Calculated properties

AgZnCoF6 (Cc) by r2SCAN+U => NN Co–F separation 1.92 Å, NN Zn–F separation 2.01 Å, NN Ag–F separation 2.41 Å
HfNb2In (Imm2, no. 44) by r²SCAN => shortest Nb–Nb distance 2.74 Å, NN Hf–Nb separation 2.88 Å, NN Nb–In separation 2.99 Å
Hg2Zn3S2Te3 (R3m, no. 160), +1% (10-10) biaxial strain, out-of-plane dimension fixed by PET-OMat-S (machine-learned potential) => wavenumber of the lowest-lying optical phonon at the Brillouin zone centre (negative if imaginary) 18.52 cm-1
Sr3CaAu6Sn4 (R-3m) by r²SCAN => NN Au–Sn separation 2.83 Å, NN Ca–Au separation 3.05 Å, NN Sr–Au separation 3.10 Å
Sr2CaMoO6 (Fm-3m, no. 225) by r²SCAN => B/G ratio 2.55, speed of longitudinal sound waves 6.33 km s⁻¹, S-wave velocity VS 3.21 km s⁻¹, average acoustic velocity 3.60 km s⁻¹, ΘD 445 K, κ_min 1.2 W/m-K
TiSb on Si(111) by r2SCAN with HSE06 band edges (remark: this method failed its lab check) => n-type barrier height 0.13 eV, p-type barrier height 0.99 eV
LiGe2VO6 (P21/c) by r²SCAN => total magnetic moment per atom 0.00 μB/atom
InGa5Bi6 (P3m1, no. 156), -3% (0001) biaxial strain, out-of-plane dimension fixed by r²SCAN (remark: doubtful: differences from other cells or methods may come from unequal k-meshes, smearings or other settings) => wavenumber of the lowest-lying optical phonon at the Brillouin zone centre (negative if imaginary) 18.74 cm-1
CaAu10Zn2 (Fmmm) by r²SCAN => principal EFG component Vzz at the Ca site 0.51 ×10²¹ V/m², Ca quadrupolar asymmetry parameter ηQ 0.15, Ca quadrupolar coupling constant CQ (absolute value) 0.505 MHz, Ca NQR frequency ν_NQR (highest line) 0.108 MHz, principal EFG component Vzz at the Zn site 4.38 ×10²¹ V/m², Zn quadrupolar asymmetry parameter ηQ 0.33
perovskite dysprosium orthogallate by r²SCAN => incompressibility 205 GPa
amorphous Ge21Se64.8S14.2 by a learned potential => mass density 3.681 g/cm³, number of atoms per unit volume 31.240 atoms/nm³, mean coordination number 2.424
Ba2Au (Fm-3m, no. 225) by SevenNet-0 (machine-learned potential) => wavenumber of the lowest-lying optical phonon at the Brillouin zone centre (negative if imaginary) 48.38 cm-1
YScTe2SeS (P-1, no. 2) by r²SCAN => total magnetic moment per atom 0.00 μB/atom
ordered SiSe1.5S0.5 (Cm, no. 8), (20-1) facet, terminated by Se over S, from the bulk band edges by HSE06 => surface EA 3.44 eV
tin(II) bromide (SnBr2) (Pnma, no. 62) by r2SCAN+rVV10 => E above hull 0.0 meV per atom, cohesive energy (E_coh) 2.98 eV/atom, ρ 4.95 g/cm³, formation enthalpy with spin-orbit coupling -0.820 eV/atom [observed: cohesive energy = 193 kcal/mol (298 K), density = 4.923 g/cm³, formation enthalpy = -62.15 kcal/mol, or -0.8984 eV/atom (298 K)]
DyAgCu4 (F-43m, no. 216) by r²SCAN => density of states within about 0.2 eV of the Fermi energy 1.371 states/eV per atom, degree of spin polarisation around EF -59.46 %, largest single-site spin moment (m_max) 4.654 μB
Ba3GdInS6 (R-3c, no. 167), at 600 kelvin by r2SCAN+rVV10 => cutoff frequency for 50% of the phonon heat transport in 100 nm grains 44 cm-1, cutoff frequency for 90% of the phonon heat transport in 100 nm grains 143 cm-1
strontium tellurate (SrTeO4) (C2/c, no. 15) by r2SCAN shifted to the HSE06 gap => direct-transition absorption onset at α = 1 × 10⁴ cm⁻¹ 3.66 eV, calculated offset of the absorption onset above the band gap 0.25 eV, direct-transition absorption onset at α = 10 × 10⁴ cm⁻¹ 4.89 eV, α_dir(589 nm) 0.00 per μm, ideal solar cell efficiency for a 0.5 μm thick absorber with direct absorption only 0.7 %
Ba5V3O12F (P63/m) by r²SCAN => in-plane (ab) electron effective mass 47 m_0, electron effective mass along c 5.9 m_0
AuBe5-type ZrNi5 by HSEsol => total magnetic moment per atom 0.34 μB/atom
Hf2MnFe3 (P6_3/mmc, no. 194) by r²SCAN => net magnetization 0.95 T, spin polarisation at the Fermi level 30 %
NbCoRuIn (F-43m, no. 216) by r²SCAN => wavelength at the reflectance minimum 670 nm, reflectance at the dip 49 %
Be2F3I (Cm, no. 8), +1.5% [010] uniaxial strain, lateral dimensions fixed by HSE06+BSE => binding energy Eb of the lowest-energy direct exciton 1.536 eV, excitation energy of the lowest-lying bright excitonic state 4.696 eV, refractive index at 589 nm including excitonic effects 1.650
Ti4O5 (I4/m, no. 87) by r2SCAN+U => specific heat c at T = 300 K 0.647 J/g·K
ditungsten trinitride (W2N3) (P6_3/mmc, no. 194), nanosheet, 1-layer by HSE06+D3(BJ) => workfunction 7.45 eV
Al2BPAs2 (P3m1, no. 156), (11-20) facet, 7.5 Å slab by r²SCAN => calculated minimum direct energy gap 1.102 eV
Sr2SnSe4 (Ama2, no. 40) by HSE06 => calculated minimum direct band gap 2.90 eV, calculated SOC-corrected band gap 2.77 eV
NbRuCu4 (F-43m, no. 216) by r²SCAN => volume 12.6 Å³/atom
P4_2/mnm SnO2(100) grown on Cmc2_1 Si2N2O(110) by r2SCAN+rVV10 with HSE06 band edges => Ev(SnO2) - Ev(Si2N2O) -1.12 eV, Ec(SnO2) - Ec(Si2N2O) -4.91 eV
USbSe (P4/nmm) by r2SCAN+rVV10 => ρ 9.37 g/cm³
BaCuSnSb (Cmcm) by r2SCAN+rVV10 => G 27.8 GPa, elastic modulus (E) 71.3 GPa, ν 0.28, ρ 6.79 g/cm³, B 54.2 GPa, universal anisotropy factor AU 0.23
RbTl3Cr2Cl9 (P-3m1, no. 164) by r2SCAN+U+rVV10 => E above hull 65 meV per atom, ρ 4.30 g/cm³, formation enthalpy with spin-orbit coupling -1.344 eV/atom